Simulation summary

Q: What does GGA-PBEsol give for GeRu2Ta (P4/mmm, #123)?
A: The cell volume V is 58.13 Å³ and the number of atoms in the cell is 4.